Computed values

Task: estimate the MACE-MPA-0 (machine-learned potential) result for niobium disilicide (Cmcm, #63).
Answer: lowest Γ-point phonon frequency excluding acoustic modes (imaginary reported as negative) 79.70 cm-1

Q: What does GGA-PBEsol give for Ta4NbMoC3 (P3m1, #156)?
A: The lowest Γ-point phonon frequency excluding acoustic modes (imaginary reported as negative) is 62.37 cm-1, the phonon-limited basal-plane resistivity at 300 K is 19.48 μΩ-cm, the phonon contribution to the c-axis resistivity at 300 K is 15.26 μΩ-cm, the electron-phonon coupling constant λ is 0.227 and the electronic mean free path at T = 300 K is 13.04 nm.

Task: estimate the r²SCAN result for GaSb3N3As (P3m1, #156).
Answer: lowest Γ-point phonon frequency excluding acoustic modes (imaginary reported as negative) 12.86 cm-1

Q: What does r²SCAN give for Y2In2S (R-3m, #166) (under biaxial strain of +1% in the (0001) plane)?
A: The lowest Γ-point phonon frequency excluding acoustic modes (imaginary reported as negative) is 48.15 cm-1.

Task: estimate the MACE-MPA-0 (machine-learned potential) result for ZrSiCSn (P3m1, #156).
Answer: lowest Γ-point phonon frequency excluding acoustic modes (imaginary reported as negative) 35.27 cm-1

Task: estimate the r²SCAN result for K6Cu2IBr3 (C2, #5).
Answer: lowest Γ-point phonon frequency excluding acoustic modes (imaginary reported as negative) 44.17 cm-1

Q: What does GGA-PBEsol give for BaLaTe2 (R-3m) (+1% biaxial strain in the (0001) plane)?
A: The lowest Γ-point phonon frequency excluding acoustic modes (imaginary reported as negative) is 86.09 cm-1.

Task: estimate the HISS result for ZrPtAg (I4mm, #107) (in the TiPtAg lattice).
Answer: lowest Γ-point phonon frequency excluding acoustic modes (imaginary reported as negative) 162.6 cm-1

Task: estimate the PET-MAD-S 1.6 (machine-learned potential) result for BaMg2Bi2 (I4/mmm, #139).
Answer: lowest Γ-point phonon frequency excluding acoustic modes (imaginary reported as negative) 51.64 cm-1, lattice thermal conductivity at 300 K, averaged over x, y and z 1.687 W/(m·K), lattice thermal conductivity perpendicular to the c axis at 300 K 2.007 W/(m·K), κph ∥ c at 300 K 1.047 W/(m·K) and direction-averaged lattice contribution to the thermal conductivity at 300 K with every element isotopically pure 1.774 W/(m·K)

Q: What does r²SCAN give for Al3NPAs (Imm2, #44) (+1% strain applied along the [010] axis)?
A: The lowest Γ-point phonon frequency excluding acoustic modes (imaginary reported as negative) is 113.2 cm-1, the lattice thermal conductivity at 300 K, averaged over x, y and z is 24.07 W/(m·K) and the direction-averaged lattice contribution to the thermal conductivity at 300 K with every element isotopically pure is 24.07 W/(m·K).

Task: estimate the GGA-PBEsol result for AlAsS4 (I-4, #82).
Answer: lowest Γ-point phonon frequency excluding acoustic modes (imaginary reported as negative) 86.86 cm-1, mean high-frequency relative permittivity 5.985, direction-averaged n(0) 2.446 and linear birefringence (e-ray index minus o-ray index) 0.063

Q: What does r²SCAN give for FeNi4 (Immm, #71) (under biaxial strain of +3% in the (100) plane)?
A: The lowest Γ-point phonon frequency excluding acoustic modes (imaginary reported as negative) is 114.9 cm-1.

Task: estimate the MACE-MPA-0 (machine-learned potential) result for Hf4NiGe (I422, #97).
Answer: lowest Γ-point phonon frequency excluding acoustic modes (imaginary reported as negative) 60.62 cm-1

Task: estimate the HSE06 result for Mn2CoSn (F-43m, #216) (+2.4% strain applied along the [111] axis).
Answer: lowest Γ-point phonon frequency excluding acoustic modes (imaginary reported as negative) 107.1 cm-1

Q: What does SevenNet-0 (machine-learned potential) give for Sn2GeSi5 (P-42m, #111)?
A: The lowest Γ-point phonon frequency excluding acoustic modes (imaginary reported as negative) is 88.37 cm-1.

Task: estimate the r²SCAN result for Al2PSb (R3m, #160) (under biaxial strain of -3% in the (10-10) plane).
Answer: lowest Γ-point phonon frequency excluding acoustic modes (imaginary reported as negative) 70.48 cm-1, lattice thermal conductivity at 300 K, averaged over x, y and z 39.18 W/(m·K), lattice thermal conductivity perpendicular to the c axis at 300 K 42.76 W/(m·K), κph ∥ c at 300 K 32.02 W/(m·K) and direction-averaged lattice contribution to the thermal conductivity at 300 K with every element isotopically pure 40.06 W/(m·K)